{"compound": "ZnAu2SiTe4", "space_group": "I-42m", "method": "r2SCAN+rVV10", "solar absorptivity of the opaque material [%]": 64, "visible light transmission (VLT) through a 10 nm film [%]": 45, "width of the hyperbolic frequency range [eV]": 0.00, "average interband ε₂ between 800 and 2500 nm": 5.9}
{"compound": "calcium tin sulfide (Ca2SnS)", "space_group": "R-3m", "method": "r2SCAN+rVV10", "solar absorptivity of the opaque material [%]": 51, "width of the hyperbolic frequency range [eV]": 0.91, "average interband ε₂ between 800 and 2500 nm": 2.6}
{"compound": "Sr3Cu2Sb4", "space_group": "C2/m", "method": "r2SCAN+rVV10", "solar absorptivity of the opaque material [%]": 51, "visible light transmission (VLT) through a 10 nm film [%]": 36, "width of the hyperbolic frequency range [eV]": 0.00, "average interband ε₂ between 800 and 2500 nm": 27}
{"compound": "strontium silver nitride (Sr2AgN)", "space_group": "Cmcm", "method": "r2SCAN", "solar absorptivity of the opaque material [%]": 55, "visible light transmission (VLT) through a 10 nm film [%]": 37, "width of the hyperbolic frequency range [eV]": 0.54, "average interband ε₂ between 800 and 2500 nm": 7.1}
{"compound": "lanthanum magnesium germanide (La2Mg6Ge3)", "space_group": "P-62m", "method": "r2SCAN", "solar absorptivity of the opaque material [%]": 44, "visible light transmission (VLT) through a 10 nm film [%]": 19, "width of the hyperbolic frequency range [eV]": 0.00, "average interband ε₂ between 800 and 2500 nm": 23}
{"compound": "magnesium platinum oxide (MgPt2O6)", "space_group": "P-31m", "method": "r2SCAN", "solar absorptivity of the opaque material [%]": 73, "visible light transmission (VLT) through a 10 nm film [%]": 77, "width of the hyperbolic frequency range [eV]": 0.08, "average interband ε₂ between 800 and 2500 nm": 8.1}
{"compound": "Cu3AsS4", "space_group": "I-42m", "method": "r2SCAN", "solar absorptivity of the opaque material [%]": 67, "visible light transmission (VLT) through a 10 nm film [%]": 51, "width of the hyperbolic frequency range [eV]": 0.00, "average interband ε₂ between 800 and 2500 nm": 11}
{"compound": "YbThGe2O7", "space_group": "C2", "method": "r2SCAN", "solar absorptivity of the opaque material [%]": 90, "visible light transmission (VLT) through a 10 nm film [%]": 92, "width of the hyperbolic frequency range [eV]": 0.00, "average interband ε₂ between 800 and 2500 nm": 1.9}
{"compound": "tantalum oxide (Ta3O2)", "space_group": "Aem2", "method": "r2SCAN", "solar absorptivity of the opaque material [%]": 52, "visible light transmission (VLT) through a 10 nm film [%]": 22, "width of the hyperbolic frequency range [eV]": 0.00, "average interband ε₂ between 800 and 2500 nm": 14}
{"compound": "intermetallic Ba5Pb3", "space_group": "I4/mcm", "method": "r2SCAN", "solar absorptivity of the opaque material [%]": 56, "visible light transmission (VLT) through a 10 nm film [%]": 31, "width of the hyperbolic frequency range [eV]": 0.00, "average interband ε₂ between 800 and 2500 nm": 12}
{"compound": "Ba3SiO", "space_group": "Pm-3m", "method": "r2SCAN+rVV10", "solar absorptivity of the opaque material [%]": 62, "visible light transmission (VLT) through a 10 nm film [%]": 38, "average interband ε₂ between 800 and 2500 nm": 12}